- Na$_{4}$Pt$_{3}$TiO$_{8}$ (sodium platinum titanium oxide) [C2/m], Pt vacancy, 4e site (0.25, 0.25, 0): HSE06 hybrid DFT (remark: further charges may be stable) ε(-/2-) − E$_{v}$ 0.71 eV, E$_{c}$ − ε(-/2-) 1.45 eV
- Ba$_{2}$TiS$_{4}$ (barium titanium sulfide) [P2$_{1}$/m], S self-interstitial: HSE06 hybrid DFT ε(2+/0) − E$_{v}$ 0.36 eV, E$_{c}$ − ε(2+/0) 2.94 eV, ε(0/2-) − E$_{v}$ 2.68 eV, E$_{c}$ − ε(0/2-) 0.62 eV
- m-HfO$_{2}$, complex of an Y dopant on a Hf site and an In dopant on a Hf site: HSE06 hybrid DFT (remark: the host may rearrange around In_Hf–Y_Hf(0)) ε(0/2-) − E$_{v}$ 1.17 eV, E$_{c}$ − ε(0/2-) 4.51 eV
- epsilon-In$_{2}$S$_{3}$, Mn dopant on an In site: HSE06 hybrid DFT ε(+/0) − E$_{v}$ 0.45 eV, donor ionization energy (+/0) 0.94 eV, acceptor ionization energy (0/-) 0.69 eV, E$_{c}$ − ε(0/-) 0.71 eV
- BiSbTe$_{3}$ [P2/m], Sb vacancy: r²SCAN+rVV10 with HSE06 band edges (remark: further charges may be stable) ε(+/3-) − E$_{v}$ 0.05 eV, E$_{c}$ − ε(+/3-) 0.58 eV
- Ba$_{2}$MgAs$_{2}$ (barium magnesium arsenide) [Cmc2$_{1}$], Ba self-interstitial: DD-RSH-CAM (remark: further charges may be stable) ε(2+/+) − E$_{v}$ 1.39 eV, E$_{c}$ − ε(2+/+) 0.21 eV
- Ca$_{2}$Al$_{2}$Sn$_{2}$O$_{9}$ (calcium aluminum tin oxide) [Pbcn], N dopant on an O site, Wyckoff site 4c, atomic coordinates 0, 0.47, 0.25: DD-RSH-CAM ε(+/0) − E$_{v}$ 2.87 eV, donor ionization energy (+/0) 3.79 eV, acceptor ionization energy (0/-) 4.43 eV, E$_{c}$ − ε(0/-) 2.23 eV
- monoclinic Ga$_{2}$CaO$_{4}$, Pm dopant on a Ca site, 4e site (0.46, 0.24, 0.15): r²SCAN with HSE06 band edges (remark: further charges may be stable; 4f levels left out) ε(+/0) − E$_{v}$ 4.83 eV, donor ionization energy (+/0) 0.05 eV
- ZnSrAsF [P4/nmm], Zn vacancy: r²SCAN with HSE06 band edges acceptor ionization energy (0/-) 0.04 eV, E$_{c}$ − ε(0/-) 1.46 eV, ε(-/2-) − E$_{v}$ 0.16 eV, E$_{c}$ − ε(-/2-) 1.34 eV
- hexagonal La$_{2}$O$_{3}$, complex of a N dopant on an O site and a N dopant on an O site: r2SCAN meta-GGA (remark: the host may rearrange around N_O–N_O(+8); N_O–N_O(+8) may not be converged; N_O–N_O(+4) may not be converged; a level of N_O–N_O may be missing) ε(8+/4+) − E$_{v}$ -0.43 eV
- diamond cubic Si [Fd-3m], interstitial Fe: HSE06 hybrid DFT ε(+/0) − E$_{v}$ 0.73 eV, donor ionization energy (+/0) 0.41 eV; vs experiment: Si (Fd-3m): defect level above the valence band = 0.4 eV (single crystal, for Fe, interstitial, donor), defect level below the conduction band = 0.78873 eV (single crystal, for Fe, donor, neutral interstitial Fe, 0/+, lowest of three series (Fe+ core in ground level), transmission and photothermal ionization)
- zinc-blende MgTe, O dopant on a Te site: r²SCAN+rVV10 with HSE06 band edges ε(+/0) − E$_{v}$ 0.19 eV, donor ionization energy (+/0) 3.15 eV, acceptor ionization energy (0/-) 2.84 eV, E$_{c}$ − ε(0/-) 0.49 eV
- BaTa$_{2}$V$_{2}$O$_{11}$ (barium tantalum vanadium oxide) [R$\bar{3}$m], O vacancy, 9d: 0.5, 0, 0.5: HSE06 hybrid DFT (remark: further charges may be stable; By its imaginary polar vibration the perfect crystal would distort at 0 K, and these numbers are for the undistorted form) ε(2+/+) − E$_{v}$ 3.53 eV, E$_{c}$ − ε(2+/+) 0.57 eV
- bixbyite In2O3 [Ia-3], Al on In's site next to Mg on In's site: r2SCAN meta-GGA (remark: the host may rearrange around Al_In–Mg_In(+1)) ε(+/0) − E$_{v}$ -0.06 eV
- 4H-SiC, complex of a F dopant on a C site and a Be dopant on a Si site: HSE06 hybrid DFT ε(+/-) − E$_{v}$ 1.99 eV, E$_{c}$ − ε(+/-) 1.15 eV
- sinoite (Si$_{2}$N$_{2}$O), complex of a N vacancy and a C dopant on a N site: PBE0 (remark: C_N–v_N(+1) can rearrange into a lower defect; C_N–v_N can rearrange into a lower defect) ε(2+/+) − E$_{v}$ 0.85 eV
- Ti$_{2}$Sm$_{2}$O$_{5}$S$_{2}$ [I4/mmm], interstitial H: HSE06 hybrid DFT (remark: 4f levels left out) ε(+/0) − E$_{v}$ 1.98 eV, donor ionization energy (+/0) 0.00 eV
- Ga4Sb3As [I-42m], As on Ga's site: r²SCAN+rVV10 with HSE06 band edges (remark: further charges may be stable) ε(2+/+) − E$_{v}$ 0.04 eV, E$_{c}$ − ε(2+/+) 0.83 eV, ε(+/0) − E$_{v}$ 0.41 eV, donor ionization energy (+/0) 0.47 eV
- ZnInGaO$_{4}$ (zinc indium gallium oxide) [R3m], Na dopant on a Zn site: r²SCAN with HSE06 band edges (remark: further charges may be stable) acceptor ionization energy (0/-) 0.87 eV, E$_{c}$ − ε(0/-) 2.14 eV
- Y$_{2}$Mo$_{4}$O$_{15}$ (yttrium molybdenum oxide) [P2$_{1}$/c], Mo self-interstitial: r²SCAN with HSE06 band edges ε(3+/2+) − E$_{v}$ 3.25 eV, E$_{c}$ − ε(3+/2+) 1.55 eV
- rock-salt BaTe [Fm-3m], interstitial Te: DD-RSH-CAM (remark: further charges may be stable) ε(2+/0) − E$_{v}$ 0.51 eV, E$_{c}$ − ε(2+/0) 2.25 eV, ε(0/2-) − E$_{v}$ 2.70 eV, E$_{c}$ − ε(0/2-) 0.06 eV
- tetragonal PtS, interstitial H: r²SCAN with HSE06 band edges ε(+/0) − E$_{v}$ 1.63 eV, donor ionization energy (+/0) 0.02 eV
- Ca$_{3}$Cu$_{2}$Zn$_{2}$As$_{4}$ (calcium copper zinc arsenide) [P$\bar{3}$m1], Cu on the Zn site: DD-RSH-CAM acceptor ionization energy (0/-) 0.00 eV, E$_{c}$ − ε(0/-) 0.77 eV
- Ca$_{4}$GeN$_{4}$ [P2$_{1}$/c], Ni dopant on a Ge site: r²SCAN with HSE06 band edges acceptor ionization energy (0/-) 1.61 eV, E$_{c}$ − ε(0/-) 0.85 eV
- In$_{2}$Cu$_{2}$Se$_{3}$S [C2], Cu vacancy: HSE06 hybrid DFT acceptor ionization energy (0/-) 0.04 eV, E$_{c}$ − ε(0/-) 0.84 eV
- amorphous HfAl2O5, interstitial H, mean over sites: r2SCAN meta-GGA (remark: the same calculation in HSE06 failed its lab check; a learned potential made the glass) ε(+/0) − E$_{v}$ 4.32 eV, acceptor ionization energy (0/-) 1.82 eV, ε(+/-) − E$_{v}$ 3.07 eV
- Ga$_{7}$AlP$_{8}$ (gallium aluminum phosphide) [F$\bar{4}$3m], Mg dopant on a Ga site, at (x, y, z) = (0.0, 0.25, 0.25), Wyckoff 24g: r²SCAN with HSE06 band edges acceptor ionization energy (0/-) 0.07 eV, E$_{c}$ − ε(0/-) 2.20 eV
- In$_{2}$CdGeAs$_{4}$ [I$\bar{4}$2m], In vacancy: HSE06 hybrid DFT (remark: further charges may be stable) ε(+/0) − E$_{v}$ 0.47 eV, donor ionization energy (+/0) 0.00 eV
- O3-NaRhO2 [R-3m], O vacancy: HSE06 hybrid DFT acceptor ionization energy (0/-) 2.32 eV, E$_{c}$ − ε(0/-) 0.90 eV, ε(-/2-) − E$_{v}$ 2.75 eV, E$_{c}$ − ε(-/2-) 0.47 eV
- K3Ge(OH)S3·H2O [P-1], N on O's site, site 2i at 0.46 0.51 0.21: r²SCAN with HSE06 band edges ε(+/-) − E$_{v}$ 1.77 eV, E$_{c}$ − ε(+/-) 2.51 eV
- C [Fd-3m], As on C's site next to interstitial H: r2SCAN meta-GGA (remark: As_C–H_i(+2) is lower with its parts further apart) ε(2+/+) − E$_{v}$ 0.09 eV
- monoclinic ZrO$_{2}$ [P2$_{1}$/c], complex of an Y dopant on a Zr site and a C dopant on an O site: r2SCAN meta-GGA (remark: C_O–Y_Zr(+5) may not be converged) ε(5+/3+) − E$_{v}$ 1.73 eV